First-principles data

When TaV2Te6 (C2/m) is calculated with r2SCAN+rVV10, the modulus of rigidity (G) is 17.1 GPa, the modulus of elasticity in tension is 43.2 GPa, the Poisson coefficient is 0.26, the density ρ is 7.03 g/cm³, the bulk modulus −V(∂P/∂V) is 27.5 GPa and the universal elastic anisotropy (AU) is 2.0. We ran r2SCAN on ScGa₅ (Cmmm) and found that its average Bader charge of Sc is 1.41 e and its average Bader charge of Ga is -0.28 e.